DFT results

intermetallic Cu4Zn5 in I4/mmm by DFT-r2SCAN → NN Cu–Zn separation 2.55 Å
intermetallic Ni6IrZn in P4/mmm by DFT-r2SCAN → smallest nickel–nickel separation d_min 2.51 Å, NN Ni–Zn separation 2.51 Å, NN Ni–Ir separation 2.53 Å
intermetallic CaIn12Sn6 in R-3 by DFT-r2SCAN → NN In–Sn separation 3.00 Å, smallest indium–indium separation d_min 3.02 Å, NN Ca–Sn separation 3.23 Å
intermetallic Lu2Co7 in R-3m by DFT-r2SCAN → smallest cobalt–cobalt separation d_min 2.39 Å, NN Lu–Co separation 2.84 Å
Na3MnV2Se6 (sodium manganese vanadium selenide) in C2/m by DFT-r2SCAN → NN V–Se separation 2.52 Å, NN Mn–Se separation 2.53 Å, NN Na–Se separation 2.92 Å
intermetallic Pd4AgAu in Cmmm by DFT-r2SCAN → smallest palladium–palladium separation d_min 2.76 Å, NN Ag–Au separation 2.80 Å
K2BaPu3O12 (potassium barium plutonium oxide) in P-1 by r2SCAN+U → NN Pu–O separation 1.79 Å, NN K–O separation 2.72 Å, NN Ba–O separation 2.88 Å
TbCu(SO4)(OH)3 in Pnma by r2SCAN+U → NN H–O separation 0.97 Å, NN S–O separation 1.47 Å, NN Cu–O separation 1.95 Å, NN Tb–O separation 2.31 Å
Au2SbS2 in C2/m by r2SCAN+rVV10 → NN Au–S separation 2.30 Å, NN Sb–S separation 2.53 Å
Cs3K2CeF9 (cesium potassium cerium fluoride) in P-3m1 by DFT-r2SCAN → NN Ce–F separation 2.16 Å, NN K–F separation 2.52 Å, NN Cs–F separation 2.88 Å
Sc2I2Cl in C2/m by r2SCAN+rVV10 → NN Sc–Cl separation 2.48 Å, NN Sc–I separation 2.85 Å
C8H12N2O6 in P21/c by r2SCAN+rVV10 → NN H–N separation 1.02 Å, NN C–H separation 1.09 Å, NN C–O separation 1.21 Å
Na2AgMnCl5 (sodium silver manganese chloride) in Cmc21 by r2SCAN+U → NN Mn–Cl separation 2.42 Å, NN Ag–Cl separation 2.50 Å, NN Na–Cl separation 2.73 Å
Rb2CeUS4 (rubidium cerium uranium sulfide) in P2/m by r2SCAN+rVV10 → NN U–S separation 2.83 Å, NN Ce–S separation 2.88 Å, NN Rb–S separation 3.32 Å
MgAuAl4Ge2 (magnesium gold aluminum germanide) in R-3m by DFT-r2SCAN → NN Al–Ge separation 2.56 Å, NN Au–Al separation 2.56 Å, NN Mg–Ge separation 2.90 Å
C7H5NO3S in P21/c by r2SCAN+rVV10 → NN H–N separation 1.04 Å, NN C–H separation 1.08 Å, NN C–O separation 1.23 Å, smallest carbon–carbon separation d_min 1.38 Å, NN O–S separation 1.44 Å
intermetallic FeCo6Ga in P-6m2 by DFT-r2SCAN → smallest cobalt–cobalt separation d_min 2.48 Å, NN Co–Ga separation 2.51 Å, NN Fe–Co separation 2.51 Å
A15 Nb3Si in Pm-3n by DFT-r2SCAN → smallest niobium–niobium separation d_min 2.55 Å, NN Nb–Si separation 2.85 Å
BeAsH in Pmc21 by DFT-r2SCAN → NN Be–H separation 1.43 Å, NN Be–As separation 2.25 Å
Ag2HgSCl2 in Cmc21 by r2SCAN+rVV10 → NN Hg–S separation 2.37 Å, NN Ag–S separation 2.53 Å, NN Ag–Cl separation 2.56 Å
Rb3Fe2H9 (rubidium iron hydride) in P63/mmc by DFT-r2SCAN → NN Fe–H separation 1.56 Å, NN Rb–H separation 2.94 Å
intermetallic Sc4In in I4/mmm by DFT-r2SCAN → NN Sc–In separation 3.09 Å, smallest scandium–scandium separation d_min 3.26 Å
C18H7F5 in C2/c by r2SCAN+rVV10 → NN C–H separation 1.08 Å, smallest carbon–carbon separation d_min 1.21 Å, NN C–F separation 1.33 Å
Ag7Zn2 in P-62m by DFT-r2SCAN → NN Ag–Zn separation 2.67 Å, smallest silver–silver separation d_min 2.81 Å